Formula & Symmetry & Case & Functional & Remark & Result & lab value \\
\hline
Hf3Zr3MnBi2 & P-62m & - & DFT (r2SCAN) & - & DOS at E$_{F}$ with SOC 0.48 per eV per atom & - \\
L21 AlPd$_{2}$Zr & - & - & DFT (PBEsol) & without LO-TO splitting & highest phonon wavenumber at q = 0 (without LO–TO splitting) 243 cm^-1 & - \\
Cu$_{3}$Sb$_{0.375}$As$_{0.625}$S$_{4}$ & I$\bar{4}$2m, no. 121 & random-alloy phase & DFT (r2SCAN) & - & mean atomic volume 18.6 Å3/atom & - \\
(001)-oriented Ba$_{9}$Ge$_{4}$O surface & I4/m, no. 87 & outermost layer Ba$_{9}$Ge$_{4}$O, subsurface Ba$_{9}$Ge$_{4}$O, from the bulk band edges & hybrid DFT (HSE06) & - & surface ionisation energy 2.61 eV & - \\
SnPd$_{4}$Mn$_{3}$ & I4/mmm, no. 139 & - & DFT (r2SCAN) & - & CIELAB lightness L* 79; a* -1; b* (CIELAB color) 1; C* 1 & - \\
GaHfPt$_{2}$ & Fm$\bar{3}$m, no. 225 & - & DFT (r2SCAN) & - & density of states at the Fermi energy 0.47 per eV per atom & - \\
KScTl2I6 & R3 & Cl substituting for I (Cl_I) (site 1 of 2), 1 in every 18 substituted & DFT (PBEsol) & - & theoretical largest energy gap near the Fermi level 2.182 eV; theoretical energy gap between occupied and unoccupied states 2.182 eV & - \\
hexagonal Ti$_{3}$AlC$_{2}$(0001)/cubic Li$_{3}$Sb(111) stack & - & - & r2SCAN+rVV10 & this method failed a lab check: work of separation & W$_{sep}$ 1.55 J/m2 & - \\
Rh$_{2}$CaB$_{2}$ & Fddd, no. 70 & - & DFT (r2SCAN) & - & single-crystal elastic constant C11 189 GPa; single-crystal elastic constant C12 129 GPa; single-crystal elastic constant C13 155 GPa; single-crystal elastic constant C22 278 GPa; single-crystal elastic constant C23 97.3 GPa; single-crystal elastic constant C33 232 GPa & - \\
Pt$_{5}$Se$_{8}$Te$_{2}$ & P$\bar{1}$, no. 2 & Cl$_\text{Se}$ defect (site 1 of 4), substituted fraction x = 1/16 & r2SCAN+D3(BJ) & - & a-axis length 3.797 Å; b 8.420 Å; c 11.17 Å; average distance from the impurity site to the 3 nearest atoms 2.619 Å; relative change in volume per atom 0.574 % & - \\
TlCdSb & Pnma, no. 62 & - & hybrid DFT (HSE06) & - & theoretical band gap E$_{g}$ 0.00 eV & - \\
AlFe$_{3}$Ge & R$\bar{3}$m, no. 166 & - & DFT (r2SCAN) & - & density of states at the Fermi energy 0.30 per eV per atom & - \\
MoRbF$_{4}$ & P2$_{1}$/c, no. 14 & - & DFT (r2SCAN) & - & density ρ 4.15 g/cm^3; energy above the lowest-energy combination of other phases 17 meV atom⁻¹; cohesive energy 4.44 eV/atom & - \\
BaHgGa2Cl8 & R-3 & - & hybrid DFT (HSE06) & - & theoretical min. direct gap 3.56 eV; theoretical E$_{gap}$ with SO coupling 3.42 eV; theoretical SOC-corrected minimum direct gap 3.58 eV & - \\
Co$_{3}$CaAs$_{8}$O$_{16}$ & P2/m, no. 10 & - & r2SCAN+U & - & K$_{0}$ 59 GPa & - \\
orthorhombic beryllium silicon nitride & Pna2$_{1}$, no. 33 & O$_\text{N}$ defect, 4a site, fractional coordinates 0.08, 0.13, 0.38, growth limit where the defect forms most readily & r2SCAN with HSE06 band edges & - & formation energy for E$_{F}$ in the middle of the band gap 0.98 eV & - \\
Tm2O2(CN2) & P-3m1 & - & DFT (r2SCAN) & - & electron Fröhlich parameter α$_{e}$ 2.13; stabilisation energy of the electron polaron 139 meV; effective mass of the electron polaron 1.0 m_e; hole Fröhlich coupling constant 5.53; average energy of the polar longitudinal-optic modes 63 meV & - \\
copper aluminium ditelluride & I$\bar{4}$2d, no. 122 & Nb$_\text{Cu}$ defect, substituted fraction x = 1/8 & MS-B86bl & doubtful: it includes the strain energy of another functional's geometry & substitution energy 2.82 eV & - \\
CsK3Na2Bi2 & P3m1 & - & r2SCAN + SOC & - & r²SCAN bandgap including SOC 0.00 eV & - \\
szmikite (MnSO$_{4}$·H$_{2}$O) & - & - & r2SCAN+U & - & net magnetic moment μ 0.00 μB per atom & - \\
Ca2RhPt3Ge4 & P-4m2 & - & DFT (r2SCAN) & - & DOS at E$_{F}$ with SOC 0.35 per eV per atom & - \\
Ba4Pt3 & I-43d & - & DFT (r2SCAN) & - & Ba-5d N(E$_{F}$) per eV per Ba atom 0.53; Pt-5d N(E$_{F}$) per eV per Pt atom 0.071 & - \\
wurtzite-kesterite CZSiS & - & biaxial ε$_{∥}$ = -4.5%, (001) plane & evGW0@PBEsol & - & theoretical E$_{g}$^dir 2.635 eV & unstrained Cu2ZnSiS4 (wurtz-stannite, Pmn21): smallest direct gap 3.48 eV (single crystal, E parallel to c, extrapolated to 0 K, piezoreflectance) \\
Bi$_{4}$Sc$_{2}$Sr$_{3}$ & C2/m, no. 12 & p-type carriers & HSE06 + SOC & - & peak τ-scaled power factor σS²/τ at room temperature 4.7 ×10¹⁰ W/(m K² s); peak τ-scaled power factor σS²/τ at 600 K 10 ×10¹⁰ W/(m K² s); peak τ-scaled power factor σS²/τ at 900 K 15 ×10¹⁰ W/(m K² s) & - \\